{"formula": "Ni3(AsO4)2", "sg": "P-1", "xc": "r²SCAN+U", "vibrational entropy S_vib at T = 50 K [J/(mol K)]": 12, "vibrational entropy S_vib at T = 100 K [J/(mol K)]": 53, "vibrational entropy S_vib at T = 200 K [J/(mol K)]": 151, "vibrational entropy S_vib at T = 298 K [J/(mol K)]": 235, "vibrational entropy S_vib at T = 600 K [J/(mol K)]": 424, "vibrational entropy S_vib at T = 1000 K [J/(mol K)]": 580}
{"formula": "trigonal PdAg2", "sg": "P-3m1", "xc": "PBEsol+DMFT", "Sommerfeld parameter γ [mJ/(mol K²)]": 1.953}
{"formula": "Pd12Pt5Au", "sg": "C2/m", "xc": "r2SCAN", "energy above hull (E_hull) [meV atom⁻¹]": 16, "cohesive energy (E_coh) [eV atom⁻¹]": 4.53, "D(EF) [per eV per atom]": 1.32, "bare electronic specific heat coefficient γ [mJ/(mol K²)]": 56.0, "volumetric mass density [g/cm³]": 14.89, "formation energy E_f calculated with spin–orbit coupling (SOC) [eV atom⁻¹]": -0.031}
{"formula": "alpha-OsP4", "sg": "P21/c", "xc": "PET-OMAD-S (machine-learned potential)", "wavenumber of the lowest-lying optical phonon at the Brillouin zone centre (negative if imaginary) [cm⁻¹]": 142.0, "orientation-averaged linear thermal expansion coefficient αL(300 K) [×10⁻⁶ K⁻¹]": 5.517, "average Grüneisen parameter at 300 K": 1.208, "heat capacity at constant pressure (300 K) [J/(mol K)]": 102.45, "entropy (298.15 K) [J/(mol K)]": 100.20}
{"formula": "trigonal CaScNi2As2", "sg": "P-3m1", "case": "on the lattice of CaYNi2As2", "xc": "PBEsol+DMFT", "Sommerfeld parameter γ [mJ/(mol K²)]": 6.942}
{"formula": "amorphous Al2O3-CaO (34.2 mol% Al2O3, balance CaO)", "xc": "r²SCAN+rVV10", "remark": "a learned potential made the glass", "vibrational contribution to the entropy at 300 K [k_B per atom]": 2.12, "phonon zero-point energy [meV atom⁻¹]": 76.0}
{"formula": "Au5Sn with Zn on 10 of 20 Au sites and Al on 1 of 4 Sn sites", "xc": "r2SCAN", "remark": "it fails the test of stability", "reaction volume change ΔV/V0 (elements → compound) [%]": 2.95, "formation energy (E_form) [eV/atom]": -0.159, "signed distance to the convex hull of competing phases (negative if stable) [eV/atom]": 0.062}
{"formula": "monoclinic BaPtAuBi2", "sg": "P21/m", "xc": "r²SCAN+rVV10", "energy above hull (E_hull) [meV atom⁻¹]": 0.0, "cohesive energy (E_coh) [eV atom⁻¹]": 4.11, "D(EF) [per eV per atom]": 0.31, "bare electronic specific heat coefficient γ [mJ/(mol K²)]": 3.65, "volumetric mass density [g/cm³]": 11.64, "formation energy E_f calculated with spin–orbit coupling (SOC) [eV atom⁻¹]": -0.610}
{"formula": "tetragonal Ba2InSn7", "sg": "P-4m2", "xc": "r2SCAN", "energy above hull (E_hull) [meV atom⁻¹]": 83, "cohesive energy (E_coh) [eV atom⁻¹]": 3.28, "D(EF) [per eV per atom]": 0.42, "bare electronic specific heat coefficient γ [mJ/(mol K²)]": 9.9, "volumetric mass density [g/cm³]": 6.24, "formation energy E_f calculated with spin–orbit coupling (SOC) [eV atom⁻¹]": -0.347}
{"formula": "Pd4CuIn", "sg": "C2/m", "xc": "PBEsol+DMFT", "Sommerfeld parameter γ [mJ/(mol K²)]": 4.440}
{"formula": "monoclinic Y5Mg", "sg": "Cm", "xc": "r2SCAN", "energy above hull (E_hull) [meV atom⁻¹]": 46, "cohesive energy (E_coh) [eV atom⁻¹]": 3.71, "D(EF) [per eV per atom]": 1.01, "bare electronic specific heat coefficient γ [mJ/(mol K²)]": 14.28, "volumetric mass density [g/cm³]": 4.09}
{"formula": "tetragonal WRh2Al3", "sg": "P4/mmm", "xc": "PBEsol+DMFT", "Sommerfeld parameter γ [mJ/(mol K²)]": 8.400}
{"formula": "cubic ZrIrNiAl", "sg": "F-43m", "case": "(110) facet, 4.4 Å film", "xc": "PBEsol+DMFT", "Sommerfeld parameter γ [mJ/(mol K²)]": 7.840}
{"formula": "cubic Sc3MgN", "sg": "Pm-3m", "xc": "r2SCAN", "Cp at 300 K [J/(mol K)]": 113.0, "gravimetric heat capacity (T = 300 K) [J/g·K]": 0.654, "electronic heat capacity [J/(mol K)]": 2.5}
{"formula": "zinc-blende MgSe", "sg": "F-43m", "xc": "PBEsol", "orientation-averaged linear thermal expansion coefficient αL(300 K) [×10⁻⁶ K⁻¹]": 4.771, "average Grüneisen parameter at 300 K": 0.472, "heat capacity at constant pressure (300 K) [J/(mol K)]": 46.06, "entropy (298.15 K) [J/(mol K)]": 66.20, "measured": "MgSe (rock salt, Fm-3m): heat capacity 47.98 J/(mol K) (298 K), standard entropy 62.76 J/(mol K) (298 K)"}
{"formula": "tetragonal MoZn5Al8", "sg": "I-4m2", "xc": "r2SCAN", "energy above hull (E_hull) [meV atom⁻¹]": 111, "cohesive energy (E_coh) [eV atom⁻¹]": 2.98, "D(EF) [per eV per atom]": 0.31, "bare electronic specific heat coefficient γ [mJ/(mol K²)]": 10.2, "volumetric mass density [g/cm³]": 4.68}